Simulation summary

trigonal SrCa$_2$Se$_3$ in P$\bar{3}$m1 by r²SCAN+rVV10 => vibrational entropy (50 K) 21.6 J/(mol K), vibrational entropy (100 K) 76.2 J/(mol K), vibrational entropy (200 K) 161.4 J/(mol K), vibrational entropy (298 K) 217.8 J/(mol K), vibrational entropy (600 K) 319.8 J/(mol K), vibrational entropy (1000 K) 396.0 J/(mol K)